Simulation summary

Formula, Symmetry, Case, Method, Remark, Result, experiment
Y₂PdGa₂, C2/m, -, r²SCAN, -, optical reflectivity R at 450 nm 38 %; optical reflectivity R at 550 nm 49 %; optical reflectivity R at 633 nm 56 %; optical reflectivity R at 650 nm 58 %, -
MoRu₄Ga₃, Im3̄m, "double counting: fixed, bands: r2scan, kelvin: 600", r²SCAN+DMFT at 600 K with a fixed double counting, -, "minimum of the magnetic-ion character at the VBM and at the CBM (DMFT, 0 if gapless or if the gap is set by a wide band) 0.00 %", -
rock-salt CdS, -, "P substitutional on S (P_S), defect formation energy minimized over growth conditions", r²SCAN with HSE06 band edges, -, defect formation energy at the valence band maximum (q = +3) -0.96 eV; defect formation energy at the valence band maximum (q = 0) 1.32 eV; defect formation energy at the valence band maximum (q = -1) 2.20 eV, -
Y4InN3, P63/mmc, -, r²SCAN, -, electrical resistivity due to phonon scattering at 300 K in the direction of highest conductivity (r²SCAN plus any spin-orbit coupling correction) 19.74 μΩ-cm, -
Cs₂NiPuO₆, P3̄m1, -, r²SCAN+U, -, E_above_hull 179 meV/atom; mass density 5.70 g/cm^3, -
Be₂Cd₂Se₃Te, Pm, -, GW (G₀W₀@r²SCAN), -, "calculated direct gap Eg,dir 1.812 eV", -
Pna21 ZnSiN2(010) on R-3m Bi2Te2Se(0001), -, -, r²SCAN+rVV10 with HSE06 band edges, -, valence band offset Ev(ZnSiN₂) − Ev(Bi₂Te₂Se) -1.34 eV; conduction band offset Ec(ZnSiN₂) − Ec(Bi₂Te₂Se) 3.24 eV, -
Zr₅PdIn₄, P4/mmm, -, r²SCAN, -, unscreened Drude ħω_p 4.18 eV; minimum unscreened ħω_p over polarizations 3.11 eV; position of the lowest plasmon resonance 14.06 eV; fraction of incident sunlight absorbed by an opaque specimen 45 %; visible light transmittance of a 10 nm film 28 %; hyperbolic bandwidth 0.00 eV, -
CaLaMgIn, F4̄3m, -, r²SCAN, -, average volume per atom 30.1 Å³/atom, -
TiSe, Pnma, -, PBEsol+DMFT, -, largest persistent d-electron local moment in the paramagnet 0.238 μ_B; largest instantaneous d-shell magnetic moment 1.637 μ_B; quasi-particle mass in units of the bare band mass 1.357, -
Nb₄Fe₅Ge₃, C2/m, "double counting: fixed, bands: pbesol, kelvin: 600", PBEsol+DMFT at 600 K with a fixed double counting, -, "minimum of the magnetic-ion character at the VBM and at the CBM (DMFT, 0 if gapless or if the gap is set by a wide band) 0.00 %", -
GeSiC₂, P4̄m2, ε_biax = +2% in the (001) plane, MACE-MPA-0 (machine-learned potential), -, E_strain 9.001 meV/atom; mean in-plane stress (negative in compression) 6.137 GPa, -
MgZnSn₂As₄, I4̄, ε_biax = +1% in the (100) plane, HSE06, -, "calculated direct gap Eg,dir 0.867 eV; E_strain 1.289 meV/atom; mean in-plane stress (negative in compression) 0.796 GPa", -
AlLaCu, P4/nmm, -, HSE06, without LO-TO splitting, highest optical phonon frequency at Γ 274 cm-1, -
Ba₂ZnO₃(001) [C2/c] on top of CuSbS₂(001) [Pnma], -, -, r²SCAN+rVV10, -, work of interfacial separation 0.75 J m-2; shortest interatomic distance across the interface 2.01 Å; interface dipole potential -1.54 eV, -
Sr₃Ti₂O₅F₄, I4/mmm, -, r²SCAN, -, Tr(ε∞)/3 4.15, -
Rb3RhH6, Fm-3m, "(110) surface, 6.1 Å film", PBEsol, -, conduction band minimum below the vacuum level 1.26 eV, -
LaRu, Pnma, -, r²SCAN, -, average Bader charge of La 1.24 e; average Bader charge of Ru -1.24 e, -
Hf₃Pb, Pm3̄m, -, BLYP, -, average volume per atom 23.4 Å³/atom, -
CaFeV(P₂O₇)₂, P1, -, r²SCAN+U, -, zz component of the V electric-field-gradient tensor in its principal axis system -7.29 ×10²¹ V/m²; quadrupole asymmetry parameter for vanadium 0.99; V quadrupolar coupling constant CQ (absolute value) 9.17 MHz; V NQR frequency ν_NQR (highest line) 1.76 MHz, -
ZrNb₃Mn₈, P4̄m2, "double counting: fixed, bands: r2scan, kelvin: 600", "r²SCAN+DMFT at 600 K with a fixed double counting, paramagnetic", -, DMFT bandgap Eg in the PM phase 0.0 eV; largest PM-state long-lived site magnetic moment along one axis calculated with DMFT 1.00 μ_B; maximum root-mean-square z component of the instantaneous local moment in DMFT 2.28 μ_B, -
Ga₂Al₂P₃As, Pm, "neutral vacancy on the As sublattice (V_As), 32-atom simulation cell", r²SCAN+D4, -, total magnetic moment per cell 1 μ_B; maximum site-projected spin moment 0.168 μ_B, -
tetragonal AgInSe₂, -, "Ni substitutional on Ag (Ni_Ag), substitution level 1/8", PBEsol, -, total magnetic moment per cell 1.076 μ_B; maximum site-projected spin moment 0.720 μ_B, -
Cd₂TeSe, P4̄m2, negative charge carriers (e⁻), r²SCAN with spin–orbit coupling, -, Seebeck coefficient α for a doping density of 1e+18/cm³ at 300 K -194 μV/K; Seebeck coefficient α for a doping density of 1e+19/cm³ at 300 K -64 μV/K, -
AgCuCdGeSe4, I-4, "N on Se's site, in the growth that favours it most", r²SCAN+rVV10 with HSE06 band edges, -, energy of defect formation with the Fermi level at the gap centre 2.76 eV, -
HgZn₄SeTe₄, R3m, -, Stillinger-Weber (force field), -, softest optical mode frequency at q = 0 (negative if unstable) 30.62 cm-1, -
CuIrF₆, P1̄, 600 K, r²SCAN, -, median group velocity of heat-carrying phonons along the direction of highest thermal conductivity 2.7 km/s; median lifetime of heat-carrying phonons along the direction of highest thermal conductivity 3.6 ps, -
Al₂S₃ (100) surface, C2/m, 7.4 Å thick, HSE06, -, "calculated direct gap Eg,dir 2.789 eV", "bulk Al2S3 (α, P61): band gap = 4.1 eV (300 K)"
BaNiRhP₂, I4̄m2, -, r²SCAN, -, calculated VBM–CBM gap 0.00 eV, -
AuCu₅ (101̄0) surface, P6̄2m, 15.6 Å thick, r²SCAN+SOC, doubtful: it includes the strain energy of another functional's geometry, specific surface energy 1.60 J m-2, -
Ca6Sn2ON, Fm-3m, -, r²SCAN, -, calculated band gap including spin-orbit coupling 0.00 eV, -
crystalline IrTa on amorphous Al2O3 with 4.5 O/nm² between them, -, -, r²SCAN with HSE06 band edges, a learned potential made the glass; doubtful, p-type Schottky barrier height 3.586 eV, -